{"compound": "FeMoTa2", "space_group": "P4/mmm, No. 123", "method": "MACE-MPA-0 (machine-learned potential)", "volume of the unit cell (4 atoms) [Å³]": 62.95}
{"compound": "SeTeW", "space_group": "P-6m2, No. 187", "method": "rev-vdW-DF2", "volume of the unit cell [Å³]": 137.5, "number of formula units Z": 2, "volume per atom [Å³]": 22.92}
{"compound": "L21 Cu2ErIn", "method": "DFT-r2SCAN", "conventional cell volume [Å³]": 278.9, "number of atoms in the cell": 16}
{"compound": "Ag2Al7", "space_group": "P-31m, No. 162", "method": "EAM (force field)", "cell volume [Å³]": 149.9, "number of atoms in the cell": 9}